Calculations on LaSb3 in Pm-3m with r2SCAN+rVV10 yield a K_0 of 64 GPa.
With r²SCAN, we obtain for Mn5Ga in Cmmm, No. 65 a K_0 of 83 GPa.
With r²SCAN, we obtain for Hf3AuC in Cmcm, No. 63 a K_0 of 169 GPa.
With PET-OMat-S (machine-learned potential), we obtain for ZrIrCoAl in F-43m a K_0 of 181 GPa.
Calculations on ScMgAu2Ga2 in P-3m1, No. 164 with r²SCAN yield a K_0 of 92 GPa.
With BLYP, we obtain for rock-salt LaS a K_0 of 71 GPa. Experimentally, it has a bulk modulus of 89 GPa.
With MACE-MPA-0 (machine-learned potential), we obtain for HfFeIr2Co2Al2 in P-4m2, No. 115 a K_0 of 209 GPa.
With r²SCAN, we obtain for Sr2Ag3In in Cm, No. 8 a K_0 of 44 GPa.